| formula | theory | result |
|---|---|---|
| cubic Co₂MnGa (110)/monoclinic NbAs₂ (001) interface | r²SCAN+rVV10 | minimum distance across the interface d_min 2.35 angstrom; work function difference (Co₂MnGa minus NbAs₂) 0.87 eV |
| orthorhombic NiGe (001)/tetragonal HfGeO₄ (001) interface | r²SCAN+rVV10 | minimum distance across the interface d_min 1.95 angstrom; interface dipole -0.0693 eV |
| rhombohedral Bi₃Se₄ (0001)/rhombohedral CaSnF₆ (011̄2) interface | r²SCAN+rVV10 | minimum distance across the interface d_min 2.69 angstrom; interface dipole 0.620 eV |
| tetragonal TaO₂ (110)/TiO₂ (100) (P4₂/mnm) interface | r²SCAN+rVV10 | minimum distance across the interface d_min 1.91 angstrom |
| rhombohedral Sb (0001)/rhombohedral Bi₂Se₃ (0001) interface | r²SCAN+rVV10 | minimum distance across the interface d_min 3.57 angstrom; interface dipole -0.67 eV |
| C2/m Ni3Sn4(001) on Pnma MoO3(100) | r²SCAN+rVV10 | minimum distance across the interface d_min 1.86 angstrom; interface dipole -2.20 eV |
| cubic TiN (100)/orthorhombic BaBr₂ (001) interface, fit 2 | r²SCAN+rVV10 | minimum distance across the interface d_min 2.89 angstrom; interface dipole -0.101 eV |
| cubic RbCaF₃ (100)/SiO₂ (001) (P4₁2₁2) interface | r²SCAN+rVV10 | minimum distance across the interface d_min 1.61 angstrom |